r2SCAN+rVV10 run on CsRbGeTe2Se [C2/m] finished: energy above hull = 19 meV/atom, cohesive energy = 3.09 eV/atom, density = 4.29 g/cm³, formation energy with spin-orbit coupling = -0.862 eV/atom
r²SCAN run on GaZnON [Pmn21, #31] finished: net magnetic moment = 0.00 μB/atom
r²SCAN run on Ru2MnV [Fm-3m, #225] finished: elastic constant (C11) = 344 GPa, elastic constant (C12) = 186 GPa, elastic constant (C44) = 139 GPa
rVV10 run on ReMo4S9Te [Cm, #8], biaxial ε_∥ = -1.6%, (001) plane finished: density of states within about 0.4 eV of the Fermi level = 0.461 states/eV per atom, spin polarisation near the Fermi level = 7.66 %, largest spin moment on one atom = 0.255 μB, energy relative to the unstrained cell = 3.404 meV/atom, mean in-plane stress, positive in tension = -1.627 GPa
r2SCAN+U run on Mn2Tb2BaO7 [C2/m, #12] finished: density = 7.38 g/cm³
r2SCAN+rVV10 run on amorphous Al57Si25Mg18 oxide (remark: a learned potential made the glass) finished: density = 2.932 g/cm³, Young's modulus = 121.786 GPa, mean coordination of the cations = 4.517, mean bond length = 1.819 Å, formation energy = -3.107 eV/atom
r²SCAN run on LaIr2–4H-SiC(000-1) interface finished: interface energy = 1.13 J/m²
r2SCAN+U run on TiVO4 [P2/c] finished: field gradient Vzz (Ti) = 3.45 ×10²¹ V/m², field gradient's asymmetry (Ti) = 0.58, quadrupole coupling size (Ti) = 20.6 MHz, highest NQR line (Ti) = 4.26 MHz, field gradient Vzz (V) = 7.56 ×10²¹ V/m², field gradient's asymmetry (V) = 0.04
r²SCAN run on Zn2CdRb2S4 [C2/m, #12] finished: lattice constant a = 15.71 Å, lattice constant b = 3.893 Å, lattice constant c = 7.589 Å
GW (G0W0 from r2SCAN) run on ordered Cd0.25Zn0.75Se0.75Te0.25 [R3m, #160], keeping the MgZn3Se3Te lattice finished: calculated smallest direct gap = 1.786 eV
r²SCAN run on ZnIrSc4 [F-43m, #216] finished: states at Fermi level with spin-orbit coupling = 0.89 per eV per atom, cohesive energy with spin-orbit coupling = 4.53 eV/atom
r²SCAN run on Lu2Ba3O6 [Cmce, #64] finished: shear modulus = 42 GPa, Young's modulus = 110 GPa
r²SCAN run on MnZrAs2 [P4/nmm, #129] finished: permittivity at 633 nm (ε1) = -2.2, permittivity at 633 nm (ε2) = 20
r²SCAN run on ordered Hf0.75Ti0.25Ru [Pmmm, #47] finished: states at the Fermi level per eV per atom of its element (Hf 5d) = 0.16, states at the Fermi level per eV per atom of its element (Ti 3d) = 0.32, states at the Fermi level per eV per atom of its element (Ru 4d) = 0.11
r²SCAN run on SnGaMg [P-1, #2] finished: states at the Fermi level = 0.31 per eV per atom
PBEsol, with HSE06's band energies run on 3C-SiC finished: acoustic phonons' share of the electrons' resistance, to the nearest 5% = 50 %, momentum relaxation time of electrons = 380 fs, electron mobility from full matrix elements, along the best axis = 2300 cm²/(V s), size of the Seebeck coefficient with 10¹⁸ electrons per cm³, by that model = 390 μV/K, electrons' density-of-states mass on HSE06's bands = 0.66 mₑ, weighted electron mobility, the mobility times the density-of-states mass to the power 3/2 = 1200 cm²/(V s)